orthorhombic Ti2Ni3Al (Cmmm); r²SCAN; Ti 3d PDOS per atom integrated over occupied states 2.9; DOS-weighted average of E − E_F over occupied Ti 3d states -2.60 eV; Ni 3d PDOS per atom integrated over occupied states 8.8; DOS-weighted average of E − E_F over occupied Ni 3d states -2.56 eV; Al 3p PDOS per atom integrated over occupied states 2.6; DOS-weighted average of E − E_F over occupied Al 3p states -3.74 eV